Task: estimate the r2SCAN meta-GGA result for Zr2NiIr2CuAl2 (P-4m2).
Answer: zirconium 4d occupation number per atom 3.1, barycentre of the filled part of the Zr 4d band referenced to the Fermi energy -3.14 eV, nickel 3d occupation number per atom 8.8, barycentre of the filled part of the Ni 3d band referenced to the Fermi energy -2.49 eV, iridium 5d occupation number per atom 8.0 and barycentre of the filled part of the Ir 5d band referenced to the Fermi energy -3.27 eV

Task: estimate the r2SCAN meta-GGA result for SrPt6B4 (P-3m1).
Answer: nearest-neighbour spacing d(B–B) 1.86 Å, nearest-neighbour Pt–B distance 2.17 Å and nearest-neighbour Sr–Pt distance 3.35 Å

Task: estimate the r2SCAN+rVV10 result for La6BiP2Te3 (C2/m).
Answer: La 5d partial density of states at the Fermi level per eV per La atom 0.59, La 4f partial density of states at the Fermi level per eV per La atom 0.079, Bi 6s partial density of states at the Fermi level per eV per Bi atom 0.002, Bi 6p partial density of states at the Fermi level per eV per Bi atom 0.091, P 3p partial density of states at the Fermi level per eV per P atom 0.038 and Te 5s partial density of states at the Fermi level per eV per Te atom 0.002

Task: estimate the r2SCAN+rVV10 result for Pm-3m PrHg(111) on P-6m2 InSe(0001).
Answer: shortest nearest-neighbor distance across the interface 2.84 Å and interface dipole potential step ΔV -2.78 eV

Task: estimate the r2SCAN meta-GGA result for the Ba-In-Sn compound Ba3In4Sn4 (Immm) (remark: elastically unstable).
Answer: C44 -10.5 GPa, C55 10.3 GPa and C66 17.2 GPa

Task: estimate the r2SCAN+rVV10 result for TlBaVS4 (P21/m).
Answer: volume per atom 27.2 Å³ per atom

Task: estimate the r2SCAN meta-GGA result for the Pd-Cu-Zn compound Pd3CuZn12 (P4/mmm).
Answer: mean Bader charge on palladium atoms -0.65 e, mean Bader charge on copper atoms -0.19 e and mean Bader charge on zinc atoms 0.18 e

Task: estimate the r2SCAN+rVV10 result for P63/mmc Zr2InN(0001) on Fm-3m CeO2(111) (remark: this method failed a lab check: work of separation).
Answer: separation work 3.24 J m-2

Task: estimate the r2SCAN meta-GGA result for Ti4InGeC2 (P-6m2).
Answer: small-sphere absorption in water over the 400–700 nm range 14 μm²/μm³ and small-sphere absorption in water over the 700–1350 nm range 5.1 μm²/μm³

Task: estimate the rev-vdW-DF2 result for Sr2LaN2 (R-3m).
Answer: calculated band gap Eg 0.00 eV

Task: estimate the r2SCAN+SOC result for C12H10N2S2Sn (P-1).
Answer: VB spin splitting 0.00 meV, spin-splitting coefficient αVB 0.00 eV Å, spin splitting of the conduction band 0.00 meV and conduction-band spin-splitting coefficient α 0.00 eV Å

Q: What does r2SCAN meta-GGA give for Ti2Pt3Si4 (Cmce)?
A: The titanium 3d occupation number per atom is 3.0, the barycentre of the filled part of the Ti 3d band referenced to the Fermi energy is -1.98 eV, the platinum 5d occupation number per atom is 8.9, the barycentre of the filled part of the Pt 5d band referenced to the Fermi energy is -5.35 eV, the silicon 3p occupation number per atom is 2.9 and the barycentre of the filled part of the Si 3p band referenced to the Fermi energy is -5.10 eV.

Task: estimate the DFT (PBEsol) result for Hf2Si3C4Ge (R3m) (at 6 GPa).
Answer: wavenumber of the lowest-lying optical phonon at the Brillouin zone centre (negative if imaginary) 27.54 cm^-1

Task: estimate the r2SCAN meta-GGA result for the Zr-Ti-Zn compound Zr3Ti2Zn3 (Immm).
Answer: (ρλ)_max (worst transport axis) 67.7 ×10⁻¹⁶ Ω m² and transport spin polarization 7 %

Task: estimate the r2SCAN meta-GGA result for the Y-Ag-Zn compound Y4AgZn3 (P4/mmm).
Answer: ωp 3.62 eV, square root of the mean-square Fermi velocity 3.69 ×10⁵ m/s, interconnect figure of merit ρλ 15.0 ×10⁻¹⁶ Ω m², lowest plasma frequency ωp 3.29 eV, largest principal plasma frequency 3.78 eV and electrical resistivity times electron mean free path (ρ·λ) for transport along the best axis 14.1 ×10⁻¹⁶ Ω m²

Q: What does r2SCAN meta-GGA give for Hf3Ga2Al2 (Immm)?
A: The Vzz at the Ga nucleus is 4.93 ×10²¹ V/m², the EFG asymmetry parameter η at the Ga site is 0.23, the abs(CQ) for Ga is 20.4 MHz, the highest-frequency Ga NQR line is 10.3 MHz, the Vzz at the Al nucleus is 1.40 ×10²¹ V/m² and the EFG asymmetry parameter η at the Al site is 0.36.